compound  space group  theory  result  experiment
aluminum vanadium fluoride (AlVF5)  Immm, no. 71  r2SCAN+U  K0 112 GPa  -
tellurantimony (diantimony tritelluride)  -  r2SCANh  K0 22 GPa  bulk modulus = 44.8 GPa (single crystal)
NiSn(BO3)2  R-3, no. 148  r2SCAN meta-GGA  heat of formation -2.11 eV/atom  -
strontium nickel copper silicide (SrNiCuSi2)  I-4m2, no. 119  r2SCAN meta-GGA  nearest-neighbour bond length d(Cu–Si) 2.37 Å; nearest-neighbour bond length d(Ni–Si) 2.37 Å; nearest-neighbour bond length d(Sr–Si) 3.20 Å  -
Tl2PbI2Br2  I4/mmm  r2SCAN+rVV10  hull distance 103 meV atom⁻¹; cohesive energy 2.73 eV/atom; D_calc 5.89 g/cm³; ΔHf (incl. SOC) -0.685 eV/atom  -
HfMoNiGa5 intermetallic  Pmm2, no. 25  DFT (PBEsol)  density of states N(E) averaged over approximately EF ± 0.2 eV 0.524 states/eV per atom  -
ordered Hf0.5Zr0.5Pd2Zn  P4/mmm, no. 123  r2SCAN meta-GGA  density of states at the Fermi energy including spin-orbit interaction 0.54 per eV per atom  -
Cd2Zn3O5  P21  r2SCAN meta-GGA  D_calc 6.21 g/cm³; formation energy ΔEcp relative to the most competing phases 37 meV atom⁻¹; cohesive energy 3.52 eV/atom  -